compound	symmetry	theory	result
gaspéite (nickel carbonate)	-	RPBE	volume of the unit cell (hexagonal axes) 290.4 Å³; number of atoms in the cell 30; volume per atom 9.680 Å³
I4 Pb1 Tl2	#65	r²SCAN+rVV10	volume of the unit cell 647.2 Å³; number of formula units Z 2; volume per atom 46.23 Å³
Al2 Co10 Y1	#71	r2SCAN meta-GGA	volume of the unit cell (Z = 2) 327.1 Å³
Hg1 Lu2 O6 Si1	#15	r²SCAN+rVV10	volume of the unit cell (40 atoms) 531.6 Å³
Li2PtF6 (lithium hexafluoroplatinate(IV))	#225	r2SCAN meta-GGA	volume of the unit cell (Z = 4) 457.0 Å³; volume per atom 12.69 Å³
RbCl (rubidium chloride)	#166	PET-OMAD-S (machine-learned potential)	volume of the unit cell (hexagonal axes, Z = 3) 176.1 Å³
Cu3 Pt4	#146	MEAM (force field)	volume of the unit cell (hexagonal axes, 21 atoms) 291.3 Å³
Ge3 O2 Se4	#1	DFT-LDA	volume of the unit cell 194.2 Å³; number of formula units Z 1; volume per atom 21.57 Å³
antifluorite rubidium selenide	-	SevenNet-0 (machine-learned potential)	volume of the unit cell (Z = 4) 537.4 Å³; volume per atom 44.78 Å³
NbZrW	Imma	DFT (PBEsol)	volume of the unit cell (Z = 4) 225.6 Å³
Fe1 In4 Ir5	#123	r2SCAN meta-GGA	volume of the unit cell 161.3 Å³; number of formula units Z 1; volume per atom 16.13 Å³
Al2 In1 N7 Sc4	#166	r2SCAN meta-GGA	volume of the unit cell (hexagonal axes) 450.8 Å³; number of formula units Z 3; volume per atom 10.73 Å³
chalcocyanite (copper sulfate)	-	vdW-DF2	volume of the unit cell (Z = 4) 296.6 Å³
Ge1 Ni3 Se4	#25	DFT (PBEsol)	volume of the unit cell (Z = 1) 155.3 Å³
BaCuSb	P63/mmc	revPBE0	volume of the unit cell (Z = 2) 179.9 Å³; volume per atom 29.98 Å³
alpha-silver(II) fluoride	#61	r²SCAN+rVV10	volume of the unit cell (Z = 4) 162.7 Å³; volume per atom 13.56 Å³
B6 Fe2 Y1	#71	r2SCAN meta-GGA	volume of the unit cell 160.2 Å³; number of atoms in the cell 18; volume per atom 8.900 Å³
beta-lithium nitride	-	DFT (PBEsol)	volume of the unit cell 67.41 Å³; number of atoms in the cell 8
CaB2S4	Pbcn	r2SCAN meta-GGA	volume of the unit cell 572.9 Å³; number of atoms in the cell 28
Zr2C (dizirconium carbide)	#162	HSE06 hybrid DFT	volume of the unit cell 151.4 Å³; number of atoms in the cell 9
Pr3Tb3Al2Br6	Fmmm	r²SCAN+rVV10	volume of the unit cell 1667 Å³; number of formula units Z 4; volume per atom 29.76 Å³
Mg3 Se4 Zn1	#8	DFT (PBEsol)	volume of the unit cell 402.8 Å³; number of formula units Z 2
ThTiB4	Cmmm	DFT (PBE)	volume of the unit cell (Z = 4) 273.6 Å³; volume per atom 11.40 Å³
Gd2Co2Si3Ge3	C2	DFT (PBEsol)	volume of the unit cell 326.4 Å³; number of formula units Z 2